First-principles data

At the DFT-r2SCAN level, Ca6Sn2NH (Fm-3m, #225) shows a total magnetic moment of 0.00 μB/formula unit.

At the vdW-DF3-opt2 level, Rb2YSbSe2S2 (R-3m, #166) shows a total magnetic moment of 0.00 μB/formula unit.

According to DFT-r2SCAN, Fe3Ni13 (P4/mmm, #123) has a total magnetic moment of 18.60 μB/formula unit.

According to HSEsol, layered perovskite SRO214 (remark: in its own antiferromagnetic order) has a total magnetic moment of 0.00 μB/formula unit.

At the r²SCAN+rVV10 level, Cs4Ca4La10Te15 (P-3m1, #164) (remark: the magnetic order is undecided) shows a total magnetic moment of 1.11 μB/formula unit.

According to DFT-r2SCAN, Na6Cu7O14 (C2/m, #12) (remark: the magnetic order is undecided) has a total magnetic moment of 1.00 μB/formula unit.

According to r²SCAN+U, Li3Mn5Cr3O16 (Cm, #8) has a total magnetic moment of 18.00 μB/formula unit.

According to r²SCAN+rVV10, PtBrCl (Pmn21, #31) has a total magnetic moment of 0.00 μB/formula unit.

At the DFT-r2SCAN level, Ge2AsS2 (C2/m, #12) shows a total magnetic moment of 0.00 μB/formula unit.

According to DFT-r2SCAN, Fe2Al3 (I4/mmm, #139) has a total magnetic moment of 0.00 μB/formula unit.

At the DFT-r2SCAN level, ScIr2Si2 (I4/mmm) shows a total magnetic moment of 0.00 μB/formula unit.

At the DFT-PBEsol level, Fe6CoPt2Ni (P4mm, #99) (remark: another spin order may be lower) shows a total magnetic moment of 19.24 μB/formula unit.

At the DFT-r2SCAN level, Y5Ni2Al3 (Cmcm) shows a total magnetic moment of 0.00 μB/formula unit.

According to DFT (LDA), SrLaNi8B2 (P6/mmm, #191) has a total magnetic moment of 0.00 μB/formula unit.

At the DFT-r2SCAN level, Bi3Mo2AsO12 (P1, #1) shows a total magnetic moment of 0.00 μB/formula unit.

At the DFT-PBE level, Ca2Ni2ZnPb6 (Cmcm) shows a total magnetic moment of 0.00 μB/formula unit.

At the LDA+U+SOC level, CeCuSi (P63/mmc, #194) shows a total magnetic moment of 0.67 μB/formula unit.

According to DFT-r2SCAN, Cu2ZnTcO6 (P-1) has a total magnetic moment of 1.0 μB/formula unit.

According to DFT-r2SCAN, Ra5ScO6 (C2/m, #12) has a total magnetic moment of 0.00 μB/formula unit.

At the DFT-HSE06 level, Ca3FeRhO6 (R-3c, #167) (remark: the magnetic order is undecided) shows a total magnetic moment of 0.00 μB/formula unit.

At the DFT-HSE06 level, Ca2HgZnS4 (I-42m, #121) shows a total magnetic moment of 0.00 μB/formula unit.

According to DFT-r2SCAN, SrSc4Si5O17 (P21/m, #11) has a total magnetic moment of 0.00 μB/formula unit.

According to r²SCAN+rVV10, Ag7CuI5Br3 (R3m) has a total magnetic moment of 0.00 μB/formula unit.

According to DFT-r2SCAN, Co3Ni2 (R-3m) has a total magnetic moment of 6.95 μB/formula unit.